Computed values

DFT-r2SCAN run on Gd₂HfO₅ (C2/c), 300 K finished: cubic forces at classical thermal displacements percent of harmonic = 15, four phonon percent of heat carrying phonons scattering = 13, tunnelling percent of conductivity = 23
DFT-r2SCAN run on KNpN2 (C2/m), at 300 K finished: cubic forces at classical thermal displacements percent of harmonic = 15, four phonon percent of heat carrying phonons scattering = 7, tunnelling percent of conductivity = 1
r²SCAN+rVV10 run on LiAlP2S6 (C2/c), at 600 K finished: cubic forces at classical thermal displacements percent of harmonic = 22, four phonon percent of heat carrying phonons scattering = 13, tunnelling percent of conductivity = 17
DFT-r2SCAN run on NbO₂ (P2₁/c), 600 K finished: cubic forces at classical thermal displacements percent of harmonic = 23, four phonon percent of heat carrying phonons scattering = 7, tunnelling percent of conductivity = 15
r²SCAN+rVV10 run on CrMoS₂Se₂ (P6̄m2), 300 K finished: cubic forces at classical thermal displacements percent of harmonic = 14, four phonon percent of heat carrying phonons scattering = 3, tunnelling percent of conductivity = 0.00
DFT-r2SCAN run on LBO (B₃LiO₅), 600 K finished: cubic forces at classical thermal displacements percent of harmonic = 17, four phonon percent of heat carrying phonons scattering = 18, tunnelling percent of conductivity = 32
r²SCAN+rVV10 run on Ga₂S₃ (Cmc2₁), 600 K finished: cubic forces at classical thermal displacements percent of harmonic = 23, four phonon percent of heat carrying phonons scattering = 12, tunnelling percent of conductivity = 16
DFT-r2SCAN run on CdO₄PRb (P2₁/m), 300 K finished: cubic forces at classical thermal displacements percent of harmonic = 14, four phonon percent of heat carrying phonons scattering = 21, tunnelling percent of conductivity = 20
DFT-r2SCAN run on Mg2ZnF6 (P-3m1), at 600 K finished: cubic forces at classical thermal displacements percent of harmonic = 28, four phonon percent of heat carrying phonons scattering = 12, tunnelling percent of conductivity = 39
r²SCAN+U run on BiNiO₆Sr₂ (I4/m), 300 K finished: cubic forces at classical thermal displacements percent of harmonic = 18, four phonon percent of heat carrying phonons scattering = 12, tunnelling percent of conductivity = 18
r²SCAN+U run on CaO₄Ti₂ (Cmcm), 300 K finished: cubic forces at classical thermal displacements percent of harmonic = 15, four phonon percent of heat carrying phonons scattering = 8, tunnelling percent of conductivity = 4
DFT-r2SCAN run on MgRuIrO6 (P-31c), at 300 K finished: cubic forces at classical thermal displacements percent of harmonic = 15, four phonon percent of heat carrying phonons scattering = 2, tunnelling percent of conductivity = 2
r²SCAN+U run on GaIn₂O₆V (R3), 600 K finished: cubic forces at classical thermal displacements percent of harmonic = 22, four phonon percent of heat carrying phonons scattering = 8, tunnelling percent of conductivity = 20
DFT-r2SCAN run on AlF₆LiPd (P3̄1c), 600 K finished: cubic forces at classical thermal displacements percent of harmonic = 26, four phonon percent of heat carrying phonons scattering = 11, tunnelling percent of conductivity = 19
r²SCAN+rVV10 run on BaMgSrTe₃ (Pnma), 300 K finished: cubic forces at classical thermal displacements percent of harmonic = 21, four phonon percent of heat carrying phonons scattering = 12, tunnelling percent of conductivity = 15
DFT-r2SCAN run on wurtzite BeO (P63mc), at 300 K finished: cubic forces at classical thermal displacements percent of harmonic = 12, four phonon percent of heat carrying phonons scattering = 5, tunnelling percent of conductivity = 0.00
r²SCAN+rVV10 run on Ga₂Se₂Te (I4₁md), 600 K finished: cubic forces at classical thermal displacements percent of harmonic = 26, four phonon percent of heat carrying phonons scattering = 20, tunnelling percent of conductivity = 7
DFT-r2SCAN run on Ag₂S₆Sc₂Ti (P3̄1m), 300 K finished: cubic forces at classical thermal displacements percent of harmonic = 20, four phonon percent of heat carrying phonons scattering = 23, tunnelling percent of conductivity = 34
DFT-r2SCAN run on F₂Mg₃O₄Si (Pnma), 600 K finished: cubic forces at classical thermal displacements percent of harmonic = 20, four phonon percent of heat carrying phonons scattering = 8, tunnelling percent of conductivity = 20
DFT-r2SCAN run on CuPt-ordered GaAlAs2 (R3m), at 600 K finished: cubic forces at classical thermal displacements percent of harmonic = 22, four phonon percent of heat carrying phonons scattering = 18, tunnelling percent of conductivity = 0.00
DFT-r2SCAN run on Cu₃PSe₄ (I4̄2m), 300 K finished: cubic forces at classical thermal displacements percent of harmonic = 24, four phonon percent of heat carrying phonons scattering = 17, tunnelling percent of conductivity = 4
DFT-r2SCAN run on Mg₃P₂ (P4₂/nmc), 300 K finished: cubic forces at classical thermal displacements percent of harmonic = 19, four phonon percent of heat carrying phonons scattering = 5, tunnelling percent of conductivity = 10
DFT-r2SCAN run on GeMg₂N₄Sn (Pmn2₁), 600 K finished: cubic forces at classical thermal displacements percent of harmonic = 21, four phonon percent of heat carrying phonons scattering = 5, tunnelling percent of conductivity = 1
DFT-r2SCAN run on AsCdGaS (R3m), 600 K finished: cubic forces at classical thermal displacements percent of harmonic = 26, four phonon percent of heat carrying phonons scattering = 26, tunnelling percent of conductivity = 1